DFT results

Compound	Symmetry	System	Method	Result
CaIrSiO6	P-31c	-	r²SCAN shifted to the HSE06 gap	calculated energy difference ΔE (absorption onset minus band gap) 0.12 eV; photon energy hν at the 10 per micron onset of direct absorption 2.15 eV; direct contribution to the absorption coefficient at 589 nm 3.7 per μm; ideal solar conversion efficiency of a 0.5 micron thick PV cell without phonon-assisted absorption 24.6 %
BaSc2Si3O10	P2_1/m	missing Ba atom	DD-RSH-CAM	(+2/+1) defect level below the bottom of the conduction band 6.83 eV; (-1/-2) defect level above the top of the valence band 2.76 eV; (-1/-2) defect level below the bottom of the conduction band 6.02 eV
KNaTe	Pnma	electrons	r²SCAN + spin-orbit coupling	(PF/τ)_max (300 K) 2.0 ×10¹⁰ W/(m K² s); (PF/τ)_max (600 K) 5.4 ×10¹⁰ W/(m K² s); (PF/τ)_max (900 K) 9.6 ×10¹⁰ W/(m K² s)
Zr2Ag3Au2	Cmmm	-	r2SCAN meta-GGA	principal component of the electric field gradient at the zirconium site 4.45 ×10²¹ V/m²; (V_xx − V_yy)/V_zz at the Zr site 0.84; size of the Zr NMR quadrupolar coupling C_Q 18.9 MHz; frequency of the uppermost Zr NQR line 5.14 MHz